Calculated properties

When trigonal GaSi2As (P3m1) is calculated with PBEsol, quasi-harmonic to first order, the average linear thermal expansion coefficient at 300 K (PBEsol) is 4.5 ppm/K, the linear thermal expansivity α averaged from 300 K to 1000 K using the PBEsol functional is 5.3 ppm/K, the average Grüneisen parameter at 300 K (PBEsol) is 0.63 and the (∂P/∂T)_V at 300 K from PBEsol is 1.07 MPa/K.

We ran DFT-PBEsol on hexagonal ScBaGeH (P-6m2) and found that its G_Hill is 28.18 GPa, its E_Hill is 71.15 GPa, its Poisson's ratio (Hill) is 0.262, its aggregate compressional wave velocity VP is 4.250 km/s, its vt (polycrystal) is 2.413 km/s and its Debye temperature from elastic constants is 285.3 K.

When triclinic MgI2O8 (P-1) is calculated with DFT-r2SCAN, the magnetization M is 0.0 Bohr magnetons per atom.

When tetragonal MoVC (I-4m2) is calculated with DFT-r2SCAN, the atomic volume is 12 Å³/atom.

When a (100) slab of MnP (with a thickness of about 8 Å) is calculated with DFT-PBE, the unit-cell edge length a is 3.159 angstrom, the unit-cell edge length b is 5.844 angstrom, the ⟨dNN⟩ is 2.294 angstrom and the thickness between the outermost atoms is 7.247 angstrom.

When tetragonal GaCo2Nb (P4/mmm) is calculated with DFT-PBEsol, the electron-phonon resistivity at 300 K is 17 μΩ cm.

When monoclinic TaCsO3 (C2/m) is calculated with DFT-HSE06, the calculated band gap Eg is 5.0 eV.

When ilmenite-type MnNiO3 is calculated with DFT-r2SCAN, the calculated density is 5.77 g/cm^3, the formation energy with respect to competing phases is -54 meV per atom and the cohesive energy is 5.03 eV/atom.

We ran r²SCANh on cubic TaBiRb2O6 (Fm-3m) and found that its calculated smallest direct band-gap energy Eg,dir is 1.75 eV, its calculated density is 7.92 g/cm^3 and its formation energy with respect to competing phases is 50 meV per atom.

When tetragonal NbFeBa2O6 (P4/mmm) (+0.8% equibiaxial strain in (110)) is calculated with DFT-PBE, the atomic volume is 14 Å³/atom.

When orthorhombic CdNa2Se2 (Pnma) is calculated with r²SCAN+rVV10, the calculated density is 4.35 g/cm^3, the formation energy with respect to competing phases is 2 meV per atom and the cohesive energy is 2.87 eV/atom.

We ran DFT-r2SCAN on tetragonal AlLuLi2O4 (I-42m) and found that its atomic volume is 10 Å³/atom.